First-principles data

Task: estimate the DFT-r2SCAN result for Y6O5F8 in P2_1/c.
Answer: volume of the unit cell (Z = 4) 994.1 Å³